DFT results

Q: What does vdW-DF2 give for CdSr2MoO5 (Immm)?
A: The E<sub>form</sub> is -2.5 eV atom⁻¹.

Task: estimate the r2SCAN result for monoclinic Sr<sub>5</sub>Ga<sub>6</sub>O<sub>14</sub> (P2<sub>1</sub>/c).
Answer: specific heat at constant volume at 298 K 0.455 J/(g K)

Task: estimate the AM05 result for tetragonal Li<sub>2</sub>PbGeSe<sub>4</sub> (I-42m).
Answer: elastic modulus C<sub>13</sub> 30.59 GPa, elastic modulus C<sub>33</sub> 46.47 GPa, elastic modulus C<sub>44</sub> 19.43 GPa, Hill-averaged Poisson ratio 0.307, longitudinal acoustic velocity (polycrystalline average) 3.466 km s⁻¹ and transverse wave speed c<sub>T</sub> in a polycrystalline solid 1.831 km s⁻¹

Task: estimate the HSE06 result for tetragonal SrCdMnF<sub>6</sub> (P4<sub>2</sub>nm).
Answer: calculated energy band gap 4.0 eV

Task: estimate the HSE06+D3 result for CdGa4As4S (R3m).
Answer: volume per atom 22 A^3/atom

Q: What does PET-MAD-S 1.6 (machine-learned potential) give for K5H4F (R-3m)?
A: The volume per atom is 21 A^3/atom.

In experiments on MgAl2O4 (Fd-3m), the shear modulus is 108 GPa. In experiments on MgAl2O4 (spinel, Fd-3m), the Young's modulus is 238 GPa (ceramic, 298 K).
Task: estimate the r2SCAN result for rhombohedral MgAl<sub>2</sub>O<sub>4</sub> (R-3m).
Answer: modulus of rigidity (G) 64 GPa and Young's modulus (Y) 157 GPa

Task: estimate the r2SCAN+rVV10 result for BaAl2S4 (I422).
Answer: Ba RMS displacement per axis at 0 K 0.042 Å, Al RMS displacement per axis at 0 K 0.053 Å and S RMS displacement per axis at 0 K 0.055 Å

Task: estimate the r2SCAN+SOC result for electron transport in monoclinic MgBe<sub>2</sub>Te<sub>3</sub> (Cc).
Answer: thermopower at 300 K for a doping level of 1e+18 cm⁻³ -375 μV/K, thermopower at 300 K for a doping level of 1e+19 cm⁻³ -188 μV/K, thermopower at 300 K for a doping level of 1e+20 cm⁻³ -79 μV/K and thermopower at 300 K for a doping level of 1e+21 cm⁻³ -28 μV/K

Q: What does r2SCAN give for FeAl2 (Fddd) (at 300 K)?
A: The lattice heat conductivity is 15 W/(m·K), the isotope-pure lattice thermal conductivity (LTC) is 15 W/(m·K), the lattice thermal conductivity at a grain size of 100 nm is 12 W/(m·K), the lattice thermal diffusivity is 5.6 mm²/s, the volumetric heat capacity at constant volume is 2.72 MJ/(m³ K) and the heat-capacity-weighted relative anharmonic linewidth (% of phonon frequency) is 0.80.

Q: What does r2SCAN give for Ca2Mg2GeSi (P4mm)?
A: The modulus of rigidity (G) is 39.6 GPa, the Young's modulus (Y) is 94.4 GPa, the Poisson's coefficient ν is 0.19, the ρ<sub>calc</sub> is 2.71 g/cc, the bulk modulus under hydrostatic loading is 50.9 GPa and the universal elastic anisotropy (A<sub>U</sub>) is 0.16.

Task: estimate the r2SCAN result for orthorhombic MgGa<sub>3</sub>Al<sub>2</sub> (Cmmm).
Answer: absorption cross section per unit volume of a small sphere in water from 400 to 700 nm 3.0 μm²/μm³ and absorption cross section per unit volume of a small sphere in water from 700 to 1350 nm 1.2 μm²/μm³